Computed values

Zr$_{2}$Ir$_{4}$GaSi$_{3}$ (space group P$\bar{4}$m2) by DFT (r2SCAN) → energy above hull 66 meV/atom, cohesive energy 6.60 eV/atom, states at Fermi level 0.50 per eV per atom, unenhanced Sommerfeld coefficient 11.7 mJ/(mol K²), density 11.49 g/cm³, formation energy with spin-orbit coupling -0.912 eV/atom